First-principles data

TiMoSb₄ (space group Cm) by r2SCAN → shear modulus G 67.3 GPa, elastic modulus 164 GPa, Poisson's ratio 0.22, crystallographic density Dx 7.92 g/cc, bulk modulus 95.8 GPa, elastic anisotropy (universal index) 0.44
orthorhombic Nb₂B₃(010) deposited on hexagonal AuSn(101̄0) by r²SCAN+rVV10 → work of separation 2.84 J/m^2, closest atomic contact across the interface 2.67 Å, work function of Nb₂B₃ minus that of AuSn -0.223 eV
orthorhombic LaInO₃(110) deposited on rhombohedral GeSb₂Te₄(0001) by r²SCAN+rVV10 → work of separation 0.30 J/m^2, closest atomic contact across the interface 3.09 Å, interfacial dipole shift -0.33 eV
Cs₂InBiBr₆ (space group Fm3̄m), biaxially strained by -2% in the (001) plane by TPSS → theoretical bandgap energy 0.7 eV
ZnMnSnO4 (space group Imma) by r²SCAN+U → mh* along b 1.5 m_e, mh* (∥ a) 1.7 m_e
Ba2Sn3O8 (space group C2/m), Al on Sn's site, site 2a at 0 0 0, in the growth that favours it most by r²SCAN with HSE06 band edges → formation energy E_f of the defect with charge -1 for a Fermi level at the top of the valence band 3.39 eV
GaNbF₆ (space group P312) by r2SCAN → Nb quadrupolar coupling magnitude 11.8 MHz, highest Nb NQR frequency 1.97 MHz, electric field gradient Vzz at F 4.05 ×10²¹ V/m², fluorine electric field gradient (EFG) asymmetry parameter 0.13
Ba₃Cr₂NbO₉ (space group P3̄m1) by r²SCAN+U → Nb quadrupolar coupling magnitude 12.0 MHz, highest Nb NQR frequency 2.01 MHz